DFT results

| compound | space group | theory | volume per atom [A^3/atom] |
|---|---|---|---|
| Ra2MgP2 (radium magnesium phosphide) | Cmc2_1 | r2SCAN+rVV10 | 32 |